DFT results

Formula & Symmetry & System & Functional & Remark & Result \\
\hline
BN/PdS₂ vdW heterojunction & - & - & r2SCAN+rVV10 & - & interlayer adhesion energy 15.9 meV Å⁻²; interface spacing 3.28 Å; potential step due to the interface dipole -0.183 eV \\
PuHfO₃ (plutonium hafnium oxide) & Pnma, No. 62 & - & r2SCAN & - & mh* along c 7.1 m₀; effective hole mass parallel to a 12 m₀ \\
Ba₂MgGe₂O₇ & P4̄2₁m, No. 113 & hydrogen interstitial, under the most favorable growth conditions for the defect & r2SCAN with HSE06 band edges & - & formation energy for EF in the middle of the band gap 0.72 eV \\
Zn₂TiWO₆ (zinc titanium tungsten oxide) & R3, No. 146 & - & r2SCAN+U & - & elastic constant C15 -16.2 GPa \\
Sc₂N (scandium nitride) & R3̄m, No. 166 & (112̄0) face, 9.6 Å thin film & PBEsol & - & γ_surf 1.82 J/m^2 \\
AlGeSe & P3̄m1, No. 164 & - & HSE06+D3 & - & volume per atom 23.3 Å³ per atom \\
RbIF₆ & R3̄m, No. 166 & - & r2SCAN & - & calculated band-gap energy 4.22 eV \\
Zr₂IrPtSi₂ (zirconium iridium platinum silicide) & Pmn2₁, No. 31 & (010) face, 13.1 Å thin film & HSE06 & - & work function 4.95 eV \\
mullite-type Bi₂Al₄O₉(010) with an orthorhombic CaTiO₃(001) overlayer & - & - & r2SCAN+rVV10 with HSE06 band edges & - & valence band step from Bi₂Al₄O₉ to CaTiO₃ -0.206 eV; conduction band step from Bi₂Al₄O₉ to CaTiO₃ -0.139 eV \\
CaLuO(BO₃) & Pnma, No. 62 & - & r2SCAN & - & mh* along c 3.6 m₀; hole mass along the b-axis 3.8 m₀; effective hole mass parallel to a 4.4 m₀ \\
monoclinic Y₂Si₂O₇(110) with a rhombohedral YOF(0001) overlayer & - & - & r2SCAN+rVV10 with HSE06 band edges & - & valence band step from Y₂Si₂O₇ to YOF 0.63 eV; conduction band step from Y₂Si₂O₇ to YOF 0.67 eV \\
CdZnO₂ (cadmium zinc oxide) & P3m1, No. 156 & - & r2SCAN & - & Vzz(Cd) 7.24 ×10²¹ V/m²; (Vxx − Vyy)/Vzz at the Cd site 0.00; Vzz(Zn) -5.58 ×10²¹ V/m²; (Vxx − Vyy)/Vzz at the Zn site 0.00; Zn quadrupolar coupling constant CQ (absolute value) 16.5 MHz; highest zero-field quadrupole resonance frequency of the Zn nuclei 4.94 MHz \\
KSb₄F₁₃ & I4/m, No. 87 & holes & HSE06+SOC & The holes are so heavy that they may hop rather than move in bands, which the calculation assumes & Seebeck coefficient α for a doping density of 1e+18/cm³ at 600 K 784 uV/K; Seebeck coefficient α for a doping density of 1e+19/cm³ at 600 K 586 uV/K; Seebeck coefficient α for a doping density of 1e+20/cm³ at 600 K 388 uV/K; Seebeck coefficient α for a doping density of 1e+21/cm³ at 600 K 194 uV/K \\
La₂ScGa₂ intermetallic & C2/m, No. 12 & - & r2SCAN & metallic, and in good metals electrons carry most of the heat & bulk/shear modulus ratio 1.95; vl 3.88 km/s; S-wave velocity VS 2.14 km/s; mean sound velocity vm 2.39 km/s; θ_Debye 236 K; κph,min 0.50 W/m-K \\
MgMnRhCu & I-4m2 & - & r2SCAN & - & average partial charge on magnesium by Bader partitioning 1.58 e; average partial charge on manganese by Bader partitioning 0.53 e; average partial charge on rhodium by Bader partitioning -1.51 e; average partial charge on copper by Bader partitioning -0.60 e \\
C₄H₇NO₅ & P2₁2₁2₁, No. 19 & - & r2SCAN+rVV10 & - & electron effective mass along the c axis 5.5 m₀; electron effective mass along [010] 5.8 m₀; me* along a 14 m₀ \\
Zn₂Br₃Cl & Pmm2, No. 25 & - & r2SCAN+rVV10 & - & energy above the convex hull 3 meV/atom; E_coh 2.63 eV/atom; crystal density 4.18 g/cm³ \\
SnGePb & P3m1 & - & r2SCAN & - & calculated band-gap energy 0.00 eV \\
trigonal Si₃N₄(101̄0) with a trigonal Ni₂In₃(0001) overlayer & - & - & r2SCAN+rVV10 & - & shortest interfacial contact distance 2.11 Å; interface dipole potential step ΔV -0.10 eV \\
Pd₅SnPb intermetallic & P4/mmm, No. 123 & uniaxially strained by +1% along [001], zero transverse strain & PBEsol & - & DOS near EF (about ±0.2 eV) 0.249 states/eV per atom; strain energy Es 0.929 meV/atom; σ (uniaxial, tension positive) 1.871 GPa \\
EuNi2P2 & I4/mmm & - & r2SCAN & - & maximum spin moment within an atomic sphere 6.63 Bohr magnetons \\
CaLaGaO₄ (calcium lanthanum gallium oxide) & Pnma, No. 62 & - & r2SCAN & - & bulk modulus B 115 GPa \\
Ca2CoPdN & P4/mmm & - & r2SCAN & metallic, and in good metals electrons carry most of the heat & bulk/shear modulus ratio 1.86; vl 5.41 km/s; S-wave velocity VS 3.03 km/s; mean sound velocity vm 3.37 km/s; θ_Debye 385 K; κph,min 0.94 W/m-K \\
rhombohedral CrBr₃(0001) with a tetragonal CoPt(101) overlayer & - & - & r2SCAN+rVV10 & this method failed a lab check: work of separation & work of interfacial separation 0.62 J/m^2 \\
MnFeCoSi & F-43m & - & r2SCAN+SOC & - & orbital moment per Mn atom (M ∥ a) 0.020 Bohr magnetons; orbital moment per Fe atom (M ∥ a) 0.032 Bohr magnetons; orbital moment per Co atom (M ∥ a) 0.056 Bohr magnetons \\
BaF₄ (barium fluoride) & P2₁/m, No. 11 & - & r2SCAN & - & elastic constant C46 -6.2 GPa \\
Y₃Ni₆Ga₂ intermetallic & Im3̄m, No. 229 & (211) face, top layer half a layer of Ga, then Y & r2SCAN & - & direction-averaged surface stress (tensile positive) 0.9 N/m \\
orthorhombic MgTe₂O₅(010) with a tetragonal YSi₂(101) overlayer & - & - & r2SCAN+rVV10 & - & shortest interfacial contact distance 1.85 Å; interface dipole potential step ΔV -0.33 eV \\
Ba₂HgB₂S₆ & C2/m, No. 12 & - & r2SCAN & - & energy above the convex hull 55 meV/atom; E_coh 4.34 eV/atom; crystal density 4.34 g/cm³; ΔHf (incl. SOC) -1.190 eV/atom \\
C₂₄H₂₂Cl₆N₆O₄Zn & C2, No. 5 & - & r2SCAN+rVV10 shifted to the HSE06 gap & - & RI at 589 nm (vibration direction 49° from a) 1.66; refractive index n along [010] at λ = 589 nm 1.73; refractive index (589 nm, 34° from c) 1.86 \\
Sn₂Se₃S & P1̄, No. 2 & - & HSE06+SOC & - & S (undoped, 600 K) -503 uV/K; S (undoped, 900 K) -394 uV/K \\
Tl₂₄PbHg₇Br₄₀ (thallium lead mercury bromide) & I4̄m2, No. 119 & - & HSEsol & - & ΔEf -0.78 eV/atom \\